Computed values

Crystal & Symmetry & Theory & Result \\
\hline
Zr$_{4}$SnC$_{2}$Te & P$\bar{6}$m2 & r²SCAN & conventional cell volume (Z = 1) 145.6 Å³ \\
KNa$_{2}$RhF$_{8}$ & P2/m & r²SCAN & conventional cell volume (Z = 1) 176.2 Å³ \\
K2Cd(N3)4 & I-4 & r²SCAN & conventional cell volume 530.7 Å³; number of formula units Z 2; volume per atom 17.69 Å³ \\
Pt$_{6}$Cu$_{2}$In & P4$_{2}$/mnm & r²SCAN & conventional cell volume 269.3 Å³; number of formula units Z 2 \\